DFT results

Crystal  Space group  System  Method  Result
hexagonal intermetallic ScZrNi4Al2 (10-10)  P-6m2  ScNi2 termination above ZrNi2 and, on the other side, 2 Al termination above ZrNi2  r2SCAN meta-GGA  mean surface energy γ 2.11 J/m2; average isotropic surface stress (positive = tensile) 1.5 N/m
tetragonal Sc6Ga2CO (101)  P4/mmm  ScO (out of Sc2O) termination above ScGa and, on the other side, Sc (out of Sc2O) termination above ScGa  r2SCAN meta-GGA  mean surface energy γ 1.65 J/m2; average isotropic surface stress (positive = tensile) 1.3 N/m
monoclinic copper magnesium indium sulfide (Cu2MgIn2S5)  Cm  (20-1) face, half a plane of Cu termination above S and In and, on the other side, half a plane of Cu termination above S  r2SCAN meta-GGA  mean surface energy γ 0.65 J/m2; average isotropic surface stress (positive = tensile) 0.3 N/m
GdP5  P21/m  (010) surface, ending in GdP over P and, on the other side, ending in P over P, P and P  r2SCAN meta-GGA  mean surface energy γ 0.94 J/m2; average isotropic surface stress (positive = tensile) 1.2 N/m
rhombohedral silver zinc fluoride (Ag7ZnF12)  R-3  (10-11) face, Ag termination above F and, on the other side, F termination above F and AgF  r2SCAN meta-GGA  mean surface energy γ 0.25 J/m2; average isotropic surface stress (positive = tensile) 0.0 N/m
orthorhombic magnesium zinc selenide (MgZnSe2)  Pmn2_1  (010) face, ZnSe termination above ZnSe and, on the other side, MgSe termination above MgSe  r2SCAN+rVV10  mean surface energy γ 0.55 J/m2; occupied surface-state level above the bulk VBM 0.15 eV; average isotropic surface stress (positive = tensile) 0.2 N/m
chalcopyrite ZnSnAs2  I-42d  (101) surface, ending in As over Zn and, on the other side, ending in Zn over As  r2SCAN+rVV10  mean surface energy γ 0.95 J/m2; average isotropic surface stress (positive = tensile) 1.2 N/m
Nb2CAs MAX phase (10-11)  -  Nb termination above C and, on the other side, As termination above Nb and C  r2SCAN meta-GGA  mean surface energy γ 1.96 J/m2; average isotropic surface stress (positive = tensile) 2.3 N/m
cubic vanadium aluminum carbide (V3Al2C)  P4_132  (111) face, V3C3 termination above 3 V and, on the other side, 3 V termination above 3 Al  r2SCAN meta-GGA  mean surface energy γ 2.54 J/m2; average isotropic surface stress (positive = tensile) 0.6 N/m
CoNb4S8  P63/mmc  (10-11) surface, ending in half a plane of S over Co, 2 S, 2 S and 4 Nb and, on the other side, ending in half a plane of S over 2 S and 4 Nb  r2SCAN meta-GGA  mean surface energy γ 1.01 J/m2; average isotropic surface stress (positive = tensile) 1.0 N/m
hexagonal manganese aluminum silicide (Mn3Al9Si)  P6_3/mmc  (10-11) face, Si termination above Al and, on the other side, Al termination above 2 Mn  r2SCAN meta-GGA  mean surface energy γ 1.54 J/m2; average isotropic surface stress (positive = tensile) 1.6 N/m
Si3C  P-4m2  (001) surface, ending in Si over Si and C and, on the other side, ending in Si over C  r2SCAN meta-GGA  mean surface energy γ 1.81 J/m2; average isotropic surface stress (positive = tensile) 5.6 N/m